First-principles data

platinum disulfide in No. 166 (temperature: 300 K) was studied in r²SCAN+rVV10, where its wavenumber below which modes carry 50% of the heat in a polycrystal with 100 nm grains equals 96 cm^-1 and its wavenumber below which modes carry 90% of the heat in a polycrystal with 100 nm grains equals 153 cm^-1.

K₂MoNaO₄ in No. 82 was studied in r²SCAN+U, where its magnetic moment equals 0.00 μB/atom.